First-principles data

Calculations on rhombohedral Sn₂P₂S₆ (tin hexathiohypodiphosphate) (space group No. 148) with r²SCAN+rVV10 (remark: has imaginary modes) yield a phonon ω_min (imaginary modes negative) of -22 1/cm, a largest phonon frequency in the Brillouin zone of 588 1/cm and a highest long-wavelength LO phonon frequency ω_LO of 588 1/cm.
With HSEsol, we obtain for Heusler MnCo2Sb (space group Fm-3m) a calculated energy gap of 0.00 eV.
With r²SCAN, we obtain for the (213) tetragonal NaYZn₂F₈ surface (space group No. 97) a surface energy of 0.57 J/m².
Calculations on rhombohedral Cu₂MgRh₄S₈ (space group No. 166) with r²SCAN with spin–orbit coupling (remark: The undoped crystal's own electrons and holes change the coefficient by 10 μV/K or more up to 10¹⁸ per cm³ at 300 K, up to 10²⁰ at 600 K and up to 10²¹ at 900 K, and the second set's often at heavier doping and lower temperature too. Those values, of which some even have their sign reversed, hang on the gap, and on giving electrons and holes the same relaxation time. r2SCAN usually makes a gap too narrow. HSE06 gives these bands a gap of 0.98 eV) yield an intrinsic thermopower at 300 K with a scattering rate proportional to the density of states of -588 μV K⁻¹, an intrinsic thermopower at 600 K with a scattering rate proportional to the density of states of -322 μV K⁻¹ and an intrinsic thermopower at 900 K with a scattering rate proportional to the density of states of -237 μV K⁻¹.
Calculations on Te substituting for As (TeAs) in monoclinic cobalt diarsenide (site 4e at 0.35 0.63 0.13, in the growth that favours it most) with r²SCAN with HSE06 band edges yield a defect formation energy ΔH_D,q (q = +1, E_F = E_V) of -0.04 eV and a defect formation energy ΔH_D,q (q = 0, E_F = E_V) of 0.23 eV.
Calculations on a neutral vacant S site (VS) (next to 6 Sr) in rhombohedral Sr₃Bi₂S₄Te₂ (space group No. 166) (33-atom cell) with rVV10 yield a calculated max. energy gap near E_F of 0.736 eV and a calculated E_LUMO − E_HOMO of 0.000 eV.
With r²SCAN, we obtain for orthorhombic Ba₂Al₂O₅ (space group No. 71) an electron effective mass m* of 0.52 m₀.
With r²SCAN with HSE06 band edges, we obtain for Sb substituting for Sn (SbSn) in inverse spinel dizinc stannate (space group No. 74) (in the growth that favours it most) a defect formation energy ΔH_D,q (q = +1, E_F = E_V) of -2.41 eV.
With r²SCAN with HSE06 band edges, we obtain for H in an interstitial position (Hᵢ) in trigonal Mg₂ZnO₃ (space group No. 164) (in the growth that favours it most) a defect formation energy ΔH_D,q (q = +1, E_F = E_V) of -0.90 eV and a defect formation energy ΔH_D,q (q = -1, E_F = E_V) of 7.82 eV.
With LDA, we obtain for rhombohedral MgCd₂Zn₂O₅ (space group No. 160) (remark: doubtful: it includes the strain energy of another functional's geometry) a ΔE_f of -1.59 eV/atom.
With r²SCAN, we obtain for the (10-10) surface of Ba2SrO3 (space group P-3m1) (ending in BaO over SrO, from the bulk band edges) a surface electron affinity of 0.76 eV.
With HSE06, we obtain for hexagonal NpBr₃ (neptunium(III) bromide) (space group No. 176) a calculated energy gap of 3.28 eV.